Crystal	Space group	Functional	Remark	Result
La2Ru4SiGe3N2	Amm2	DFT-PBEsol	-	unit cell volume 402.7 Å³; number of atoms in the cell 24
WMoAl10	P312	DFT-PBEsol	-	conventional cell volume 181.9 Å³; number of atoms in the cell 12
lutetium sulfide (Lu2S3)	R-3	DFT-PBEsol	-	cell volume (hexagonal axes) 715.9 Å³; number of formula units Z 6
InAl3P2As2	Amm2	GFN1-xTB (tight binding)	-	unit cell volume 361.1 Å³; number of atoms in the cell 16
Eu2Nd3Bi3	P63/mcm	PBE+U	-	unit-cell volume 538.7 Å³; number of atoms in the cell 16
VCr2	I4/mmm	DFT-r2SCAN	-	unit cell volume (Z = 2) 71.19 Å³; volume per atom 11.86 Å³
intermetallic TiMn5Sn2	Amm2	DFT-PBE	doubtful	cell volume V 233.9 Å³; number of formula units Z 2
CaCO3-IIIb	-	MACE-MPA-0 (machine-learned potential)	-	volume of the unit cell (20 atoms) 252.8 Å³
tantalum vanadium nitride (TaVN)	Cm	DFT-PBEsol	-	unit cell volume (Z = 6) 211.5 Å³
Ca2Ni4B4ON	Cmmm	DFT-PBEsol	-	cell volume V (24 atoms) 247.1 Å³
cesium manganese bromide (CsMnBr3)	P63/mmc	DFT-PBE	-	volume of the unit cell 345.7 Å³; number of formula units Z 2
As	R3m	r2SCAN+rVV10	-	unit cell volume (hexagonal axes) 1020 Å³; number of atoms in the cell 45; volume per atom 22.67 Å³